[r2SCAN with spin–orbit coupling] Ag2PbGeS4 (Ama2) (remark: The undoped crystal's own electrons and holes change the coefficient by 10 μV/K or more up to 10¹⁸ per cm³ at 900 K, and the second set's often at heavier doping and lower temperature too. Those values hang on the gap, and on giving electrons and holes the same relaxation time. r2SCAN usually makes a gap too narrow): intrinsic Seebeck coefficient at 900 K with DOS scattering = -36 μV K⁻¹
[r2SCAN with spin–orbit coupling] La2AgGaS5 (Cmc21) (remark: The undoped crystal's own electrons and holes change the coefficient by 10 μV/K or more up to 10¹⁸ per cm³ at 900 K, and the second set's often at heavier doping and lower temperature too. Those values hang on the gap, and on giving electrons and holes the same relaxation time. r2SCAN usually makes a gap too narrow. HSE06 gives these bands a gap of 2.11 eV): intrinsic Seebeck coefficient at 900 K with DOS scattering = -857 μV K⁻¹
[HSE06 with spin–orbit coupling] zinc-blende InAs (F-43m): intrinsic Seebeck coefficient at 300 K with DOS scattering = -484 μV K⁻¹, intrinsic Seebeck coefficient at 600 K with DOS scattering = -216 μV K⁻¹, intrinsic Seebeck coefficient at 900 K with DOS scattering = -138 μV K⁻¹